| Crystal | Space group | System | Method | Remark | Result |
|---|---|---|---|---|---|
| AlNbO4 | Pnc2 | - | DFT (r2SCAN) | signs depend on the cell's orientation | e<sub>15</sub> -1.30 C/m²; e<sub>24</sub> 1.53 C/m²; e<sub>31</sub> -0.12 C/m²; e<sub>32</sub> 0.43 C/m²; e<sub>33</sub> -0.53 C/m² |
| ScMg<sub>4</sub>Se<sub>5</sub> | I4/mmm | - | hybrid DFT (HSE06) | - | calculated bandgap 0.00 eV |
| CeTeCl | P4/nmm | 600 K | r2SCAN+rVV10 | - | lattice thermal conductivity 1.9 W/m-K; isotopically pure κ<sub>ph</sub> 1.9 W/m-K; lattice thermal conductivity including grain-boundary scattering (100 nm grains) 1.7 W/m-K; thermal diffusivity of the lattice 1.3 mm²/s; C<sub>V</sub>/V 1.48 MJ/(m³ K); heat-capacity-weighted anharmonic linewidth (% of frequency) 4.2 |
| F as an interstitial at the interface of Si on Si0.75Ge0.25(001) | - | 1.66×10¹⁴ per cm² | DFT (r2SCAN) | the alloy is an ordered stand-in | energy of an interstitial in Si<sub>0.75</sub>Ge<sub>0.25</sub> away from the interface, relative to the main interface site 0.06 eV; energy of an interstitial at the interface relative to the main interface site 0.00 eV; relative energy of an interstitial in bulk silicon (main interface site as zero) 0.01 eV |
| amorphous indium-gallium-zinc-oxygen (14.3 at.% In, 14.3 at.% Ga, 14.3 at.% Zn and 57.1 at.% O) | - | S_O center | hybrid DFT (HSE06) | this method missed its lab check; a learned potential made the glass | σ of the vertical level E − E<sub>V</sub> over sites, q = +1 → 0 0.19 eV |
| Zn<sub>3</sub>La | Pmmn | - | DFT (r2SCAN) | - | worst-axis ρ<sub>0λ</sub> 43.3 ×10⁻¹⁶ Ω m² |
| Tm6UO12 | R-3 | C on O's site, site 18f at 0.03 0.2 0.89 | r2SCAN with HSE06 band edges | further charges may be stable; 4f levels left out | (4+/3+) level relative to the valence band maximum 1.81 eV; (4+/3+) level's depth below the conduction band minimum 1.91 eV; (3+/1+) level relative to the valence band maximum 2.50 eV; (3+/1+) level's depth below the conduction band minimum 1.22 eV |
| ZnFe(CO3)2 | P-1 | - | r2SCAN+U | - | √⟨u_a²⟩ of Zn at 298 K 0.082 Å; RMS atomic displacement (Zn, b axis, 298 K) 0.081 Å; √⟨u_c²⟩ of Zn at 298 K 0.087 Å; √⟨u_a²⟩ of Fe at 298 K 0.076 Å; RMS atomic displacement (Fe, b axis, 298 K) 0.076 Å; √⟨u_c²⟩ of Fe at 298 K 0.082 Å |